Simulation summary

At the HSE06 hybrid DFT level, GdMnCo4 in F-43m, No. 216 (remark: not the ground state) shows an E_form of -0.09 eV atom⁻¹. According to r2SCAN with hybrid band edges, amorphous Ta2O5 on InAs (remark: a learned potential made the glass; this method failed its lab check) has a conduction band offset (CBO, Ta2O5 minus InAs) of 2.494 eV and a valence band offset (VBO, barrier for holes from InAs into Ta2O5) of 2.949 eV. According to HSE06 hybrid DFT, melt-quenched amorphous SiO2-Sc2O3-La2O3 (molar ratio 81:13.7:5.4) (remark: a learned potential made the glass) has a theoretical E_g including tail states of 5.669 eV. According to r2SCAN meta-GGA, KEuSiS4 in P21, No. 4 (calculated at 300 K) has a cubic anharmonic force as a percentage of the harmonic force at classical thermal displacements of 20, a four-phonon scattering as a percentage of all scattering of heat-carrying phonons of 11 and a Wigner coherence term as a percentage of total κ_L of 12. According to r2SCAN+U, Ba2CoTeO6 in Fm-3m (at 300 K) has a cutoff frequency for 50% of the phonon heat transport of 73 cm^-1 and a cutoff frequency for 90% of the phonon heat transport of 214 cm^-1. At the DD-RSH-CAM level, O on N's site in Li2CN2 in I4/mmm shows an ε(+/0) − E_v of 4.46 eV, an E_c − ε(+/0) of 2.44 eV, an ε(0/-) − E_v of 5.15 eV and an E_c − ε(0/-) of 1.75 eV. According to r2SCAN with spin–orbit coupling, KCuO2 in Cmcm, No. 63 (remark: The undoped crystal's own electrons and holes change the coefficient by 10 μV/K or more up to 10¹⁸ per cm³ at 900 K, and the second set's often at heavier doping and lower temperature too. Those values hang on the gap, and on giving electrons and holes the same relaxation time. r2SCAN usually makes a gap too narrow. HSE06 gives these bands a gap of 2.97 eV) has a relaxation-time-normalized electrical conductivity of the undoped crystal parallel to the a axis at 600 K of 1.4e-05 ×10¹⁸ per Ω m s, a relaxation-time-normalized electrical conductivity of the undoped crystal parallel to the a axis at 900 K of 0.0011 ×10¹⁸ per Ω m s, a σ_bb/τ at zero doping and T = 600 K of 2.7e-05 ×10¹⁸ per Ω m s, a σ_bb/τ at zero doping and T = 900 K of 0.0020 ×10¹⁸ per Ω m s, an intrinsic σ/τ along c at 600 K of 0.00026 ×10¹⁸ per Ω m s and an intrinsic σ/τ along c at 900 K of 0.028 ×10¹⁸ per Ω m s. According to r2SCAN meta-GGA, Sc6Mg2CS in Fm-3m, No. 225 has a 450 nm reflectance of 47 %, a 550 nm reflectance of 51 %, a 633 nm reflectance of 52 % and a 650 nm reflectance of 51 %.